formula  symmetry  case  theory  remark  result
InAl5P5Sb  Cm  -  r²SCAN  doubtful  directional harmonic mean hole mass ⟨1/m_h*⟩⁻¹ 0.310 m_0
C5FeSe5  C2/c  -  MS-PBEl  -  directional harmonic mean hole mass ⟨1/m_h*⟩⁻¹ 1.172 m_0
RbPbSbBr5Cl  P1  -  revTPSS  doubtful  directional harmonic mean hole mass ⟨1/m_h*⟩⁻¹ 5.072 m_0
CaHgBr2  R-3m  -  MS-PBEl  doubtful: it relaxed to a cell whose proportions differ from the given one's by over 8%  directional harmonic mean hole mass ⟨1/m_h*⟩⁻¹ 1.716 m_0
LiScSe2  R-3m  -  r²SCAN  -  directional harmonic mean hole mass ⟨1/m_h*⟩⁻¹ 0.418 m_0
SrGaAlSe4  P4/nbm, tetragonal  -  SG4  -  directional harmonic mean hole mass ⟨1/m_h*⟩⁻¹ 0.683 m_0
GeSi5  C222  -  SG4  doubtful: the gap is so narrow that the bands may be inverted  directional harmonic mean hole mass ⟨1/m_h*⟩⁻¹ 0.204 m_0
Ga7AlP4As4  R3m, rhombohedral  -  GGA-PBEsol  -  directional harmonic mean hole mass ⟨1/m_h*⟩⁻¹ 0.165 m_0
LaYZn2As2O2  P4mm  1 + 1 superlattice  TASK  -  directional harmonic mean hole mass ⟨1/m_h*⟩⁻¹ 0.395 m_0; median optical transition energy E_med 5.212 eV
In3GaSe3S  R3m, rhombohedral  +2.4% shear strain between [11-20] and [0001]  DFT-LDA  -  directional harmonic mean hole mass ⟨1/m_h*⟩⁻¹ 0.129 m_0
Na2MgH4  I4/mmm, tetragonal  -  r²SCAN  doubtful  directional harmonic mean hole mass ⟨1/m_h*⟩⁻¹ 1.040 m_0
Ba2CaB2O6  R-3m  -  GGA-PBEsol  -  directional harmonic mean hole mass ⟨1/m_h*⟩⁻¹ 1.487 m_0; G_H 19.77 GPa; E_Hill 55.16 GPa; elastic constant C11 175.7 GPa; elastic constant C12 115.2 GPa
Mg4SSe2Te  Aem2  -  r²SCAN  doubtful  directional harmonic mean hole mass ⟨1/m_h*⟩⁻¹ 0.690 m_0
Cu2CdGeSeS3  P1, triclinic  P1 order with 50% unlike pairs  r²SCAN  -  directional harmonic mean hole mass ⟨1/m_h*⟩⁻¹ 0.298 m_0; total energy with respect to the Cm configuration with 67% unlike-atom pairs 18.67 meV per atom
CdScGaSe2Te2  C2  -  DFT-LDA  doubtful  directional harmonic mean hole mass ⟨1/m_h*⟩⁻¹ 1.337 m_0
TiCoP  F-43m, cubic  -  GGA-PBEsol  -  directional harmonic mean hole mass ⟨1/m_h*⟩⁻¹ 1.383 m_0; G_H 111.0 GPa; E_Hill 281.2 GPa; elastic constant C11 334.2 GPa; elastic constant C12 134.6 GPa